{"compound": "GeSb2Te4(0001) [R-3m] grown on HfO2(101) [P42/nmc]", "method": "r²SCAN+rVV10 with HSE06 band edges", "valence band offset of GeSb2Te4 with respect to HfO2 [eV]": 3.67, "conduction band offset of GeSb2Te4 with respect to HfO2 [eV]": -2.40}
{"compound": "Ba2InNbO6", "space_group": "Fm-3m", "method": "r²SCAN shifted to the HSE06 gap", "direct optical absorption onset E_onset at 10 μm⁻¹ [eV]": 5.54, "direct optical absorption coefficient α at λ = 589 nm [per μm]": 0.00, "photovoltaic efficiency limit of a 0.5 μm film from direct optical transitions [%]": 0.0}
{"compound": "Cu2SnSb", "space_group": "R3m", "method": "MACE-MPA-0 (machine-learned potential)", "frequency of the lowest Γ-point optical mode (negative values denote imaginary frequencies) [cm-1]": 74.64}
{"compound": "Ca2SiS4", "space_group": "Pnma", "method": "r²SCAN + SOC", "energy separation of the spin-split valence bands [meV]": 0.00, "linear-in-k valence-band spin-splitting parameter [eV Å]": 0.00, "conduction-band spin splitting Δc [meV]": 0.00, "k-linear conduction-band spin-splitting coefficient [eV Å]": 0.00}
{"compound": "Ag2Cr2VS6", "space_group": "C2/m", "method": "r2SCAN meta-GGA", "silver 4d occupation number per atom": 9.8, "occupied Ag 4d band center relative to the valence band maximum [eV]": -3.56, "chromium 3d occupation number per atom": 4.7, "occupied Cr 3d band center relative to the valence band maximum [eV]": -2.22, "vanadium 3d occupation number per atom": 3.6, "occupied V 3d band center relative to the valence band maximum [eV]": -2.36}
{"compound": "AgCrHfS4", "space_group": "Cm", "method": "r²SCAN shifted to the HSE06 gap", "calculated offset of the absorption onset above the band gap [eV]": 0.17, "direct optical absorption onset E_onset at 10 μm⁻¹ [eV]": 2.39, "direct optical absorption coefficient α at λ = 589 nm [per μm]": 2.1, "photovoltaic efficiency limit of a 0.5 μm film from direct optical transitions [%]": 21.3}
{"compound": "Na2Mn(SeO4)2·2H2O", "space_group": "P21/c", "method": "r²SCAN+U", "rigidity modulus [GPa]": 21, "Young's modulus E [GPa]": 55}
{"compound": "Fe4NiPt", "space_group": "Pmmm", "method": "r2SCAN meta-GGA", "iron 3d occupation number per atom": 6.7, "barycentre of the filled part of the Fe 3d band referenced to the Fermi energy [eV]": -3.10, "nickel 3d occupation number per atom": 8.8, "barycentre of the filled part of the Ni 3d band referenced to the Fermi energy [eV]": -2.60, "platinum 5d occupation number per atom": 9.0, "barycentre of the filled part of the Pt 5d band referenced to the Fermi energy [eV]": -4.04}
{"compound": "Ni9SnGe2", "space_group": "P4/mmm", "method": "r2SCAN meta-GGA", "Ni 3d PDOS at EF (states/eV/Ni atom)": 0.57, "Sn 5s PDOS at EF (states/eV/Sn atom)": 0.001, "Sn 5p PDOS at EF (states/eV/Sn atom)": 0.067, "Ge 4s PDOS at EF (states/eV/Ge atom)": 0.001, "Ge 4p PDOS at EF (states/eV/Ge atom)": 0.067}
{"compound": "C10H18CoN2O8", "space_group": "P21/c", "method": "r²SCAN+rVV10", "shortest H–O bond length [Å]": 0.99, "shortest H–C bond length [Å]": 1.09, "shortest C–O bond length [Å]": 1.25, "shortest N–C bond length [Å]": 1.33, "shortest Co–O bond length [Å]": 2.06}
{"compound": "BaNi2(AsO4)2", "space_group": "R-3", "system": "T = 600 K", "method": "r²SCAN+U", "κ-weighted median phonon group velocity for transport along the most conductive direction [km/s]": 2.1, "median phonon scattering time for heat-carrying modes in the direction of best heat conduction [ps]": 2.5}
{"compound": "Sr3ScRhO6", "space_group": "R-3c", "method": "r2SCAN meta-GGA", "dominant Raman mode frequency [cm-1]": 549, "percent area of the most intense Raman band": 21, "Raman efficiency dS/dΩ of the most intense line [×10⁻⁹ per cm per sr]": 81, "differential Raman cross section per unit volume summed over all lines [×10⁻⁹ per cm per sr]": 380, "average high-frequency dielectric constant ε∞": 4.50}
{"compound": "CsRbAg2Br6", "space_group": "P4/mmm", "system": "ordering with P4/mmm symmetry, 67% of pairs unlike", "method": "r2SCAN meta-GGA", "remark": "doubtful: the cells may differ in a second way, such as a distortion that only some of them made, so their differences needn't come from the stated change", "volume per atom [Å^3/atom]": 31.3}
{"compound": "MgZn4Se5", "space_group": "I-4m2", "system": "using the MgZn4S5 cell parameters", "method": "r2SCAN meta-GGA", "remark": "without LO-TO splitting", "ω_max(Γ) [cm-1]": 405}
{"compound": "CuInSn", "space_group": "P42/mmc", "method": "optB86b-vdW", "volume per atom [Å^3/atom]": 21.7}
{"compound": "YGe3(010) [Cmcm]/ZnPtF6(11-20) [R-3]", "method": "r²SCAN+rVV10", "shortest interfacial contact distance [Å]": 2.11, "interfacial dipole [eV]": -3.85}